## Ca4PbTe5 in I4/mmm, at 1 GPa
r²SCAN+SOC results
calculated Eg: 0.8 eV